First-principles data

Task: estimate the PBEsol result for the MnFe4Al3 (110) surface (P4/mmm, #123) (7.9 Å thick film).
Answer: average nearest-neighbor distance ⟨d_NN⟩ 2.411 Å, extent of the slab's atomic coordinates along the surface normal 6.647 Å and smallest interatomic separation 2.298 Å

Q: What does HSE06 give for C6H12CuN4OS2 (Cc)?
A: The largest absolute integrated magnetization in any Cu atomic sphere is 0.72 Bohr magnetons.

Task: estimate the r2SCAN+rVV10 result for V2S (P4/nmm).
Answer: logarithmic volume derivative of the magnetic moment 5.15 and K 58.2 GPa

Task: estimate the r2SCAN result for Sr2Mg12Sn7 (P-3).
Answer: C11 92.1 GPa, C12 23.2 GPa, C13 22.3 GPa, C33 80.0 GPa, C44 23.6 GPa and C14 -1.2 GPa

Q: What does r2SCAN give for SrAlSi5O2N7 (P1, #1)?
A: The principal EFG component V_zz at the Sr site is -4.14 ×10²¹ V/m², the EFG asymmetry parameter η at the Sr site is 0.67, the Sr NQCC (absolute value) is 30.6 MHz, the position of the highest-frequency peak in the strontium NQR spectrum is 4.91 MHz, the principal EFG component V_zz at the Al site is 0.74 ×10²¹ V/m² and the EFG asymmetry parameter η at the Al site is 0.41.

Task: estimate the r2SCANh result for calcium dichromate (P2_1, #4).
Answer: magnetization M 0.00 μB per atom

Task: estimate the r2SCAN result for Y2ScIn9 (P4/mmm, #123) (remark: metallic, and in good metals electrons carry most of the heat).
Answer: ratio of bulk modulus to shear modulus 2.27, compressional wave velocity 3.67 km s⁻¹, S-wave velocity V_S 1.93 km s⁻¹, Debye-averaged speed of sound 2.16 km s⁻¹, characteristic Debye temperature Θ 223 K and lower limit of lattice thermal conductivity 0.50 W m⁻¹ K⁻¹

Q: What does r2SCAN give for MgRuNbO6 (P4_2nm, #102)?
A: The Néel point is 130 K, the mean-field critical temperature is 175 K, the asymptotic Curie temperature is -160 K, the spin-wave bandwidth is 34 meV and the spin-wave velocity along the fastest direction is 14 km s⁻¹.

Q: What does HSE06 give for Rb3LiMn2Cl8 (P-3m1, #164)?
A: The calculated direct gap E_g^dir is 5.39 eV.

Task: estimate the r2SCAN+rVV10 result for palladium iodate (Pbca, #61).
Answer: E_hull 7 meV per atom, energy of cohesion 3.07 eV/atom, theoretical density 5.85 g/cm^3 and E_form (SOC) -0.342 eV/atom

Q: What does r2SCAN give for wurtzite-derived zinc silicon nitride?
A: The bulk modulus K is 214 GPa.

Task: estimate the HSE06 result for dehydroxylated pyrophyllite (Al2Si4O11) (P-1).
Answer: calculated bandgap 6.12 eV

Task: estimate the r2SCAN result for Pd3Au2In2 (R-3m).
Answer: ε″ (interband, 0.5 eV) 78, ε″ (interband, 0.75 eV) 39, ε″ (interband, 1 eV) 17, ε″ (interband, 1.25 eV) 8.5, ε″ (interband, 1.5 eV) 6.3 and ε″ (interband, 2 eV) 8.7

Q: What does r2SCAN give for Au2AgIn (Pmmn, #59)?
A: The ρ × λ (worst axis) is 10.7 ×10⁻¹⁶ Ω m².

Task: estimate the PBEsol result for Heusler TiCo2Al (Fm-3m, #225).
Answer: minimum optical phonon frequency ω_min at the Γ point (imaginary modes negative) 225.9 1/cm

Q: What does dielectric-dependent PBE0 give for the GaN/Ta0.9La0.1O2.4 interface (remark: a learned potential made the glass)?
A: The calculated electronic band gap of the insulating layer is 5.57 eV.